[r²SCAN] tetragonal GeAs: magnetic moment per formula unit = 0.00 μB
[GGA-PBE] Sc3Zr2Bi3 [P6_3/mcm]: magnetic moment = 0.00 μB per formula unit
[PBE+U] FeV2O5 [Cmcm] (remark: other calculations of this phase find no net moment): total magnetic moment per formula unit = 6.0 μB
[BEEF-vdW] FeCoPt2 [I4/mmm]: magnetic moment per formula unit = 5.52 μB
[r2SCAN+U] Na14Cu7Ti5Sn2O28 [P-1] (remark: the magnetic order is undecided): net moment per formula unit = 7.00 μB
[r²SCAN] BaB2O4 [I422]: total magnetic moment = 0.00 μB/formula unit
[r²SCAN] Zn2SbI [I-42d]: total spin moment = 0.00 μB/formula unit
[GGA-PBE] BaAg2Cd2 [I4/mmm]: magnetic moment = 0.00 μB per formula unit
[r2SCAN+U+rVV10] Co2Sb2O5 [P4_12_12]: net moment per formula unit = 0.00 μB
[r2SCANh] LuCd2TaO6 [R-3]: total spin moment per formula unit = 0.00 μB
[r²SCAN] L12 CrCo3 [Pm-3m]: net magnetic moment = 4.57 μB per formula unit
[r2SCAN+U] FeO [P42/m]: total magnetic moment per formula unit = 0.00 μB
[r²SCAN] Ta3W2B5 [C2/c]: magnetic moment = 0.00 μB per formula unit
[r2SCAN+U] paraelectric hexagonal YMnO3: total magnetic moment = 0.00 μB/formula unit
[r2SCAN+rVV10] TlI [R-3]: total spin moment = 0.00 μB/formula unit
[r²SCAN] MnIr2Ga [Fm-3m] (remark: other calculations of this phase find no net moment): magnetic moment per formula unit = 4.12 μB
[vdW-DF-cx] Y2CoMoO6 [R-3] (remark: not the ground state): total spin moment = 2.96 μB per formula unit
[GGA-PBE] CuCr2S4 [Cmmm]: magnetic moment = 0.00 μB per formula unit
[r2SCAN+rVV10] Ag3IrBr7 [Cm]: total spin moment per formula unit = 0.95 μB
[r²SCAN] Ba3MgFe2O9 [P-3m1]: total magnetic moment per formula unit = 0.00 μB
[r²SCAN] Sc2Si [Pnma]: total magnetic moment = 1.82 μB per formula unit
[r2SCAN+rVV10] CuTi2SbO6 [R3]: total magnetic moment = 0.00 μB/formula unit
[r²SCAN] YMg2Ga4 [C2/c]: net magnetic moment = 0.00 μB per formula unit
[r2SCAN+U] V3O7 [C2/c] (remark: the magnetic order is undecided): total spin moment = 1.0 μB per formula unit
[r²SCAN] VFeNi2 [P4/mmm]: net magnetic moment = 0.87 μB per formula unit
[r2SCAN+rVV10] Ni3Ga2Sb4 [P21/m]: total spin moment = 0.00 μB per formula unit
[r²SCAN] CsCoScTe3 [Cmcm]: net moment = 0.00 μB/formula unit
[r²SCAN] Si3O4Br2Cl2 [I-4]: net moment per formula unit = 0.00 μB
[r2SCAN+rVV10] Ba4PtSe3 [R-3m]: net magnetic moment = 0.00 μB per formula unit
[r²SCAN] KCaAu2As2 [P-3m1]: total magnetic moment per formula unit = 0.00 μB
[r2SCAN+rVV10] Ta2TiO6 [P4_2/mnm] (remark: other calculations of this phase find no net moment): net magnetic moment = 1.96 μB/formula unit
[r2SCAN+U+rVV10] Li2MnF4 [C2/c] (remark: the magnetic order is undecided): net magnetic moment per f.u. = 5.00 Bohr magnetons